Computed values

TmMgGa in P-62m, (10-10) facet, outermost layer TmMgGa, subsurface Mg | r²SCAN | work function: 3.68 eV
Gd5IrTe4 in I4/m, (100) facet | r²SCAN+rVV10 | work function: 3.22 eV